Calculated properties

compound; symmetry; case; experiment; method; result
Co2K5F12; C2/m; -; -; r2SCAN+U; "density 2.91 g/cm³; energy above competing phases 18 meV/atom"
cubic CdF2; -; on the lattice of CaF2; unstrained CdF2 (Fm-3m): band gap 8.0 eV (approximate); DFT (PBEsol); computed band gap 2.8 eV
RhTcSc2; Fm-3m; -; -; DFT (PBEsol); "logarithmic mean energy of the phonons that couple 17.7 meV; London penetration depth without defects 36 nm; coherence length without defects 850 nm; product of λ and the phonons' mean square energy 171 meV²"
NaOsO3; Cmcm; -; -; r2SCAN meta-GGA; net moment 0.0 μB/atom